DFT results

Ba2AgSn7 [P-4m2] by r²SCAN => N(E_F) 0.37 per eV per atom